First-principles data

Crystal  Symmetry  Case  Theory  Surface energy per unit area [J/m²]
hexagonal Ru2B  P6_3/mmc  (10-10) surface  r2SCAN  2.86
hexagonal In12SrO19  P6_3/mmc  (10-10) surface  r2SCAN+rVV10  1.54
Ta2WGe3Si3  C2  (001) surface, 13.2 Å film  PBEsol  2.10
tetragonal AuCsI3 perovskite  I4/mmm  (211) surface  r2SCAN+rVV10  0.23